When NbFe₄B₂ (No. 65) is calculated with DFT (PBEsol), the cell volume is 134.7 Å³, the number of formula units Z is 2 and the volume per atom is 9.621 Å³.
When GeHf₂N₄ (No. 160) is calculated with DFT (PBEsol), the cell volume (hexagonal axes, Z = 6) is 508.2 Å³ and the volume per atom is 12.10 Å³.